DFT results

r²SCAN gives TiCrSn4 (space group P6222) an E_form of 0.00 eV per atom.